DFT results

N2 Na1 V1 (Fd$\bar{3}$m, No. 227) by HSE06 → atomic volume 16.8 Å³/atom
KLiPaS3 (Cmcm) by r2SCAN → atomic volume 25.1 Å³/atom